Computed values

formula  space group  theory  result
cubic F₁₂Hg₄K₃  Im3̄, #204  r2SCAN meta-GGA  energy above hull 17 meV/atom; cohesive energy 2.78 eV/atom; states at Fermi level 0.30 per eV per atom; unenhanced Sommerfeld coefficient 13.3 mJ/(mol K²); density 5.57 g/cm³; formation energy with spin-orbit coupling -1.990 eV/atom
trigonal InSn₂Te₃  P3̄m1, #164  r2SCAN+rVV10  energy above hull 28 meV/atom; cohesive energy 3.16 eV/atom; states at Fermi level 0.34 per eV per atom; unenhanced Sommerfeld coefficient 4.74 mJ/(mol K²); density 6.59 g/cm³; formation energy with spin-orbit coupling -0.297 eV/atom
tetragonal Ge₅SeY₈  I4̄, #82  r2SCAN meta-GGA  energy above hull 57 meV/atom; cohesive energy 5.02 eV/atom; states at Fermi level 0.58 per eV per atom; unenhanced Sommerfeld coefficient 19.0 mJ/(mol K²); density 5.58 g/cm³
tetragonal Ba₂Ga₇Ni  P4̄m2, #115  r2SCAN meta-GGA  energy above hull 84 meV/atom; cohesive energy 3.29 eV/atom; states at Fermi level 0.50 per eV per atom; unenhanced Sommerfeld coefficient 11.7 mJ/(mol K²); density 6.34 g/cm³
monoclinic ordered AgGa₀.₅Al₁.₅  P2₁/m, #11  r2SCAN meta-GGA  energy above hull 96 meV/atom; cohesive energy 3.16 eV/atom; states at Fermi level 0.26 per eV per atom; unenhanced Sommerfeld coefficient 1.83 mJ/(mol K²); density 5.62 g/cm³
orthorhombic Al₂NiTm  Cmcm, #63  r2SCAN meta-GGA  energy above hull 0.0 meV/atom; states at Fermi level 0.39 per eV per atom; unenhanced Sommerfeld coefficient 3.64 mJ/(mol K²); density 6.86 g/cm³
monoclinic AgLa₂Pt  P2₁/m, #11  r2SCAN meta-GGA  energy above hull 0.0 meV/atom; cohesive energy 4.89 eV/atom; states at Fermi level 0.86 per eV per atom; unenhanced Sommerfeld coefficient 8.08 mJ/(mol K²); density 8.84 g/cm³; formation energy with spin-orbit coupling -0.780 eV/atom
orthorhombic IrTi₂V  Ama2, #40  r2SCAN meta-GGA  energy above hull 77 meV/atom; cohesive energy 5.88 eV/atom; states at Fermi level 0.86 per eV per atom; unenhanced Sommerfeld coefficient 8.12 mJ/(mol K²); density 9.45 g/cm³; formation energy with spin-orbit coupling -0.597 eV/atom
tetragonal CuLaY  I4mm, #107  r2SCAN meta-GGA  energy above hull 80 meV/atom; cohesive energy 4.06 eV/atom; states at Fermi level 1.04 per eV per atom; unenhanced Sommerfeld coefficient 7.35 mJ/(mol K²); density 5.90 g/cm³
tetragonal Al₂CaZn₄  I4/mmm, #139  r2SCAN meta-GGA  energy above hull 113 meV/atom; cohesive energy 2.32 eV/atom; states at Fermi level 0.37 per eV per atom; unenhanced Sommerfeld coefficient 6.16 mJ/(mol K²); density 4.95 g/cm³
K3YTh2S6  C2/m  r2SCAN+rVV10  energy above hull 61 meV/atom; cohesive energy 5.20 eV/atom; states at Fermi level 0.55 per eV per atom; unenhanced Sommerfeld coefficient 15.6 mJ/(mol K²); density 4.54 g/cm³; formation energy with spin-orbit coupling -2.012 eV/atom
monoclinic Cs₂MnTe₆U₂  C2/m, #12  r2SCAN+rVV10  energy above hull 62 meV/atom; cohesive energy 3.94 eV/atom; states at Fermi level 0.18 per eV per atom; unenhanced Sommerfeld coefficient 4.6 mJ/(mol K²); density 5.82 g/cm³